Computed values

Q: What does DFT-PBEsol give for Ga5N2P2As in R3m?
A: The volume of the conventional unit cell (hexagonal axes) is 506.6 Å³ and the number of atoms in the cell is 30.

Q: What does DFT (LDA) give for MoTaNb2 in C2/m?
A: The volume of the conventional unit cell (Z = 2) is 132.7 Å³.

Q: What does DFT (r2SCAN) give for ZrHf3Y4Sb4 in C2/m?
A: The volume of the conventional unit cell is 602.7 Å³, the number of atoms in the cell is 24 and the volume per atom is 25.11 Å³.

Q: What does r2SCAN+rVV10 give for In3Na3Se2S4 in C2/m?
A: The volume of the conventional unit cell is 523.3 Å³ and the number of formula units Z is 2.